At the PET-OMAD-S (machine-learned potential) level, Ti2Ru3PtAl2 (P4/mmm) shows a bulk modulus B of 204 GPa. According to DFT-r2SCAN, ordered Ba0.75Ca0.25Te (Cmmm) (+1% biaxial strain in the (001) plane) has a strain energy per atom of 1.554 meV/atom and a half-trace of the in-plane stress tensor (compression negative) of 0.597 GPa.